Within r²SCAN+rVV10, amorphous germanium-antimony-tellurium (14 at.% Ge, 33 at.% Sb and 53 at.% Te) (remark: a learned potential made the glass; its conductivities tend to be high) is found to have a Cahill-Pohl minimum thermal conductivity at 300 K of 0.25 W/(m K), a Cahill-Pohl minimum thermal conductivity at high temperature of 0.25 W/(m K), a longitudinal speed of sound of 2.29 km/s and a transverse speed of sound of 1.24 km/s.
Ti4TlS8 [R-3m] was studied in r2SCAN meta-GGA, where its shear modulus equals 19 GPa and its Young's modulus equals 48 GPa.
Within r2SCAN meta-GGA, RhLiKF5 [C2/c] (remark: has imaginary modes; without LO-TO splitting) is found to have a highest zone-center phonon of 597 cm-1.
tristrontium dibismuthide [R-3c] was studied in r²SCAN+rVV10, where its quadrupole coupling size (Bi) equals 29.0 MHz and its highest NQR line (Bi) equals 4.84 MHz.